TiNiRhGa intermetallic [No. 216] | r2SCAN meta-GGA | states at the Fermi level: 0.16 per eV per atom
P2 Sb1 Se6 Tl1 [No. 4], H_i | r2SCAN+rVV10 with HSE06 band edges (remark: further charges may be stable) | transition level above valence band (+1/-1): 1.00 eV | transition level below conduction band (+1/-1): 1.08 eV
GdIn intermetallic [No. 123], 155Gd nuclear gamma resonance (NGR) spectrum | r2SCAN meta-GGA | isomer shift against a source in SmPd3 (Gd): 0.39 mm/s | quadrupole coupling (Gd): 0.46 mm/s | field gradient Vzz (Gd): 1.05 ×10²¹ V/m² | field gradient's asymmetry (Gd): 0.00
Sn4Bi2P [R-3m] | r2SCAN+rVV10 | unscreened plasma energy of free electrons: 5.11 eV | least unscreened plasma energy over polarisations: 3.86 eV | lowest plasmon: 14.46 eV | plasmonic quality −ε1/ε2 at 633 nm: 1.4 | sunlight absorbed by an opaque piece: 17 % | daylight through a 10 nm film: 13 %
O3 Si1 Sn1 [No. 13] | r2SCAN meta-GGA | density: 4.35 g/cm³ | energy above competing phases: 38 meV/atom | cohesive energy: 5.63 eV/atom
La5Ga4 [C2/m] | HISS | computed band gap: 0.00 eV
Cu2 Eu1 S4 Si1 [No. 121] | r2SCAN meta-GGA | field gradient Vzz (Eu): 6.64 ×10²¹ V/m² | field gradient's asymmetry (Eu): 0.00 | quadrupole coupling size (Eu): 145 MHz | highest NQR line (Eu): 43.5 MHz | field gradient Vzz (Cu): 5.25 ×10²¹ V/m² | field gradient's asymmetry (Cu): 0.00
Cd2 Po2 Rb2 S1 [No. 12] | r2SCAN+rVV10 | energy above hull: 0.0 meV/atom | cohesive energy: 2.61 eV/atom | density: 5.61 g/cm³ | formation energy with spin-orbit coupling: -0.810 eV/atom
K interstitial at the graded Si(001)/SiO2 interface, 0.42×10¹⁴ per cm² | r2SCAN meta-GGA (remark: an idealized interface; this method failed its lab check) | segregation energy (from the interior of Si): -6.24 eV
G-phase Sc6Ni7Al16 | r2SCAN meta-GGA | site moments (Sc): 0.15 μB
Al4 In1 P1 Sb4 [No. 82], at 1.5 GPa | M05 | computed smallest direct gap: 2.806 eV
Co3Ir intermetallic [No. 25] | r2SCAN meta-GGA | interband ε2 (0.5 eV): 59 | interband ε2 (0.75 eV): 41 | interband ε2 (1 eV): 36 | interband ε2 (1.25 eV): 38 | interband ε2 (1.5 eV): 50 | interband ε2 (2 eV): 35
As1 Ga1 Si1 [No. 44] | HSE06 hybrid DFT | computed least direct gap: 1.90 eV
strontium magnesium aluminum nitride SrMg2Al2N4 [No. 8] | r2SCAN meta-GGA | largest longitudinal e: 0.62 C/m² | largest longitudinal d: 4.0 pC/N | largest shear d: 8.6 pC/N | size of hydrostatic d: 1.0 pC/N | largest longitudinal g: 29.5 mV m/N | largest thickness coupling k2: 1.1 %
strontium magnesium iridium antimonide Sr2MgIr3Sb4 [No. 115] | r2SCAN meta-GGA | nearest neighbours (Ir–Sb): 2.62 Å | nearest neighbours (Mg–Sb): 2.78 Å | nearest neighbours (Sr–Sb): 3.48 Å
C4H14Br4N2Pb [No. 2] | r2SCAN+rVV10 | electrons per atom (filled shells, Pb 6p): 1.2 | band centre from the valence band top (filled shells, Pb 6p): -2.78 eV | electrons per atom (filled shells, C 2p): 3.0 | band centre from the valence band top (filled shells, C 2p): -5.47 eV | electrons per atom (filled shells, Br 4p): 5.5 | band centre from the valence band top (filled shells, Br 4p): -1.75 eV